DFT results

| Crystal | Space group | Functional | Result |
|---|---|---|---|
| CsEuBr3 | Pnma | r²SCAN+rVV10 | rms displacement along one axis at 298 K (Cs) 0.221 Å; rms displacement along one axis at 298 K (Eu) 0.142 Å; rms displacement along one axis at 298 K (Br) 0.214 Å |
| BaAg2In10 | Fmmm | r²SCAN | permittivity at 633 nm (ε1) -27; permittivity at 633 nm (ε2) 26 |